Calculated properties

Bi2 Nb1 Si2 Zr1 (#99) by PBEsol → volume of the unit cell (Z = 1) 119.9 Å³
layered hexagonal MgMoN2 by vdW-DF-C09 → volume of the unit cell 77.73 Å³, number of formula units Z 2
O6 Pb1 Sn1 V2 (#225) by PBEsol → volume of the unit cell 451.8 Å³, number of formula units Z 4
Fe9NiPtPd (Pm) by PET-OMat-S (machine-learned potential) → volume of the unit cell 150.1 Å³, number of atoms in the cell 12, volume per atom 12.51 Å³
MoAlN2 (P3m1) by PBEsol → volume of the unit cell 44.18 Å³, number of atoms in the cell 4
O6 Si2 Sn1 (#21) by PET-MAD-S 1.6 (machine-learned potential) → volume of the unit cell (18 atoms) 291.2 Å³
hcp Cd (P63/mmc) by SCAN → volume of the unit cell 42.90 Å³, number of atoms in the cell 2
Cu1 In2 Li1 Te4 (#82) by PBE+D3(BJ) → volume of the unit cell (Z = 2) 497.4 Å³, volume per atom 31.09 Å³